Calculated properties

We ran r²SCAN on CaTeO4 in Pbcn and found that its electron band mass is 0.58 m_0.
When FrAmI3 in Cmcm, orthorhombic is calculated with r²SCAN+rVV10, the electron band mass is 0.51 m_0.
We ran GGA-PBEsol on calcium pyrotantalate in Fd-3m, cubic (+0.8% strain applied along the [111] axis) and found that its electron band mass is 0.69 m_0.
We ran HSE on Ca3SnTe4 in I-42m, tetragonal and found that its electron band mass is 0.71 m_0.